Simulation summary

| crystal | symmetry | case | method | result |
|---|---|---|---|---|
| AgPdY₂ | P2₁/m | - | r2SCAN | volume 23 Å³ per atom |
| MoFe2P12 | Pbcn | N on P's site, site 8d at 0.17 0.02 0.8, in the growth that favours it most | r²SCAN with HSE06 band edges | formation energy with Fermi level in mid gap 2.54 eV |
| manganese(II) bisulfate (Mn(HSO₄)₂) | P2₁/c | - | r²SCAN+U and HSE06 | highest polar longitudinal frequency 3334 cm-1 |
| YCmO₄ | R-3m | - | r2SCAN | states at the Fermi level per eV per atom of its element (Y 4d) 0.078; states at the Fermi level per eV per atom of its element (Cm 6d) 0.029; states at the Fermi level per eV per atom of its element (Cm 5f) 1.13; states at the Fermi level per eV per atom of its element (O 2p) 0.66 |
| ordered YIn₀.₅Ga₀.₅ | P4/mmm | - | r2SCAN | shear modulus 29.6 GPa; Young's modulus 77.1 GPa; Poisson ratio 0.30; density 6.14 g/cm³; hydrostatic bulk modulus 64.8 GPa; universal anisotropy index 3.0 |
| perovskite rubidium copper trifluoride | I4/mcm | - | r2SCAN | mean phonon frequency (Rb) 97 cm-1; mean phonon frequency (Cu) 211 cm-1; mean phonon frequency (F) 259 cm-1 |
| In₃Pt₄Sr₂ | Cmce | - | r2SCAN | states at Fermi level with spin-orbit coupling 0.40 per eV per atom |
| Pt₅Zn | Cmmm | - | HISS+SOC | volume 15 Å³ per atom |